{"compound": "Pb0.938Fe0.062S", "space_group": "Fm-3m", "system": "disordered solid solution", "method": "DFT-HSE06", "theoretical band gap Eg [eV]": 0.8}
{"compound": "Zr6N5", "space_group": "C2/m", "method": "DFT-r2SCAN", "width of the hyperbolic energy window [eV]": 0.00, "chroma C*": 4, "L* value": 87, "redness (a*)": -1, "b*": 4, "lowest principal plasma energy [eV]": 3.33}
{"compound": "Ca2Ge3O8", "space_group": "C2/m", "method": "r2SCAN+rVV10", "ρ_calc [g/cm³]": 4.72, "energy above the lowest-energy combination of other phases [meV per atom]": 22, "cohesive energy [eV/atom]": 5.46}
{"compound": "MgPd2Au2", "space_group": "C2/m", "method": "DFT-r2SCAN", "ρλ product along the least favorable axis [×10⁻¹⁶ Ω m²]": 17.2}
{"compound": "CoTeCl", "space_group": "C2/m", "method": "r2SCAN+rVV10", "volume [Å^3/atom]": 21}
{"compound": "MnFeZnGa", "space_group": "I-4m2", "method": "DFT-r2SCAN", "spectral width of the hyperbolic regime [eV]": 0.00, "mean ε2 over 800–2500 nm (interband only, no Drude term)": 23}
{"compound": "MnGaAlO4", "space_group": "Cmcm", "method": "r2SCAN+U", "E_hull [meV per atom]": 106, "ρ_calc [g/cm³]": 4.54}
{"compound": "C28H24N6", "space_group": "P-1", "method": "r2SCAN+rVV10", "2p-projected electron count per C site in the occupied bands": 2.8, "centroid of the occupied C 2p PDOS (E_VBM = 0) [eV]": -4.97, "1s-projected electron count per H site in the occupied bands": 0.7, "centroid of the occupied H 1s PDOS (E_VBM = 0) [eV]": -5.66, "2p-projected electron count per N site in the occupied bands": 3.5, "centroid of the occupied N 2p PDOS (E_VBM = 0) [eV]": -4.18}
{"compound": "C15H9BrN6O8", "space_group": "P-1", "method": "r2SCAN+rVV10", "E_hull [meV per atom]": 562, "cohesive energy [eV/atom]": 4.92, "ρ_calc [g/cm³]": 1.95}
{"compound": "SrLaAgGe", "space_group": "F-43m", "method": "DFT-r2SCAN", "small-sphere absorption in water over the 400–700 nm range [μm²/μm³]": 18, "small-sphere absorption in water over the 700–1350 nm range [μm²/μm³]": 5.9}
{"compound": "Ac2MgRuO6", "space_group": "Fm-3m", "method": "DFT-r2SCAN", "theoretical band gap Eg [eV]": 0.2}
{"compound": "Ca3Au2In9", "space_group": "Immm", "method": "DFT-r2SCAN", "small-sphere absorption in water over the 400–700 nm range [μm²/μm³]": 12, "small-sphere absorption in water over the 700–1350 nm range [μm²/μm³]": 3.6}
{"compound": "Ag3AuS2", "space_group": "R32", "method": "r2SCAN shifted to the HSE06 gap", "theoretical absorption threshold measured from the band-gap energy [eV]": 0.36, "photon energy at which the direct absorption coefficient reaches 10 μm⁻¹ [eV]": 2.86, "optical absorption coefficient for vertical transitions at a wavelength of 589 nm [per μm]": 0.00, "η_max of an ideal 0.5 μm thick solar cell (direct transitions only) [%]": 10.9}
{"compound": "Ti4CuInC2", "space_group": "P-6m2", "method": "DFT-r2SCAN", "DOS at EF [per eV per atom]": 0.50}
{"compound": "HfO2 (111) (Fm-3m) grown on HfS2 (0001) (P-3m1)", "method": "r2SCAN+rVV10", "work of interfacial separation [J/m2]": 0.447, "shortest film–substrate distance [Å]": 3.24, "interfacial dipole energy [eV]": 0.710}
{"compound": "CaAg2HgCl6", "space_group": "R3", "method": "r2SCAN+rVV10", "formation enthalpy [eV/atom]": -1.3}
{"compound": "Ca2Mg2Zn", "space_group": "C2/c", "method": "DFT-r2SCAN", "ρλ product along the least favorable axis [×10⁻¹⁶ Ω m²]": 27.9}
{"compound": "Zn6Ga8Al", "space_group": "P-31m", "method": "DFT-r2SCAN", "optical dielectric constant (real part, 633 nm)": -37, "dielectric loss factor ε″ at 633 nm wavelength": 28}
{"compound": "iron(III) fluoride", "space_group": "I-4", "observed": "FeF3 (R-3c): saturation magnetisation = 0.004 T (300 K, weak net moment of antiferromagnet); FeF3 (pyrochlore, Fd-3m): ordered moment = 3.32 μB (for Fe, neutron diffraction)", "method": "r2SCANh", "max. atomic moment [μB]": 3.90, "magnetic polarization J [T]": 0.00, "E(lowest non-FM order) − E(FM) [meV per magnetic atom]": -100}
{"compound": "NiP2O6", "space_group": "C2/c", "system": "(110) surface, ending in half a plane of Ni over Ni and O, from the bulk band edges", "method": "DFT-HSE06", "VBM depth below vacuum [eV]": 8.5}
{"compound": "Cs(NH3)NH2", "space_group": "Pnma", "method": "DFT-r2SCAN", "5p-projected electron count per Cs site in the occupied bands": 6.0, "centroid of the occupied Cs 5p PDOS (E_VBM = 0) [eV]": -8.31, "2p-projected electron count per N site in the occupied bands": 4.4, "centroid of the occupied N 2p PDOS (E_VBM = 0) [eV]": -3.90, "1s-projected electron count per H site in the occupied bands": 0.5, "centroid of the occupied H 1s PDOS (E_VBM = 0) [eV]": -6.61}
{"compound": "Ba2Sr2Zn", "space_group": "I4/mmm", "method": "DFT-PBEsol", "formation enthalpy [eV/atom]": -0.1}
{"compound": "Ag3BiSe4", "space_group": "Pmn21", "method": "WC", "remark": "doubtful: it includes the strain energy of another functional's geometry", "relative energy E_rel (reference: Pc structure) [meV per atom]": 3.70}
{"compound": "potassium hexachloromanganate(IV)", "space_group": "Fm-3m", "method": "r2SCAN+U", "phonon free energy at 50 K [meV per atom]": 27, "phonon free energy at 100 K [meV per atom]": 21, "phonon free energy at 200 K [meV per atom]": -3, "phonon free energy at 298 K [meV per atom]": -39, "phonon free energy at 600 K [meV per atom]": -190, "phonon free energy at 1000 K [meV per atom]": -450}
{"compound": "CrSeI", "space_group": "P-3m1", "method": "r2SCAN+rVV10", "remark": "the magnetic order is undecided", "max. atomic moment [μB]": 3.00, "magnetic polarization J [T]": 0.45, "E(lowest non-FM order) − E(FM) [meV per magnetic atom]": 0.4}
{"compound": "perovskite calcium zirconium sulfide", "system": "niobium on the zirconium site", "method": "r2SCAN with HSE06 band edges", "remark": "further charges may be stable", "(+1/0) CTL above the VBM [eV]": 1.44, "(+1/0) CTL below the CBM [eV]": 0.59, "(-1/-2) CTL above the VBM [eV]": 2.02, "(-1/-2) CTL below the CBM [eV]": 0.01}
{"compound": "wurtzite aluminum nitride", "system": "scandium on the aluminum site neighboring the aluminum vacancy", "method": "DFT-HSE06", "remark": "Sc_Al–v_Al can rearrange into a lower defect", "defect magnetic moment μ in the q = -1 state [μB]": 2, "defect magnetic moment μ in the q = -2 state [μB]": 1, "defect magnetic moment μ in the q = -3 state [μB]": 0}
{"compound": "CuScZrSe4", "space_group": "Imma", "system": "at 600 K", "method": "DFT-r2SCAN", "ω at 50% κph accumulation (100 nm grains) [cm⁻¹]": 42, "ω at 90% κph accumulation (100 nm grains) [cm⁻¹]": 130}
{"compound": "YZrTe4", "space_group": "P2/m", "method": "r2SCAN+rVV10", "theoretical band gap Eg [eV]": 0.0}
{"compound": "Sc2NiZn", "space_group": "P4/mmm", "method": "DFT-r2SCAN", "L* (CIELAB colour)": 67, "a*": -1, "b* (CIELAB color)": -5, "C* (CIELAB color)": 5}
{"compound": "NaCl-type dysprosium antimonide", "method": "r2SCAN+rVV10", "shortest Dy–Sb distance [Å]": 3.08}
{"compound": "Sn2GeF6", "space_group": "P-1", "method": "DFT-r2SCAN", "highest infrared-active longitudinal optical mode frequency [cm⁻¹]": 555}